Task: estimate the MS0 result for Cu3MnTi4 [P4/mmm, #123].
Answer: calculated VBM–CBM gap 0.00 eV

Q: What does r2SCAN+rVV10 give for C15H11F3N2O2Pd [Cc, #9]?
A: The calculated Eg^dir is 2.82 eV.